Simulation summary

bixbyite In2O3, Cu_i center / a hydrogen-like model (on r2SCAN's band mass) (remark: a hydrogen-like estimate) / donor level below the CBM (DD-RSH-CAM) 0.03 eV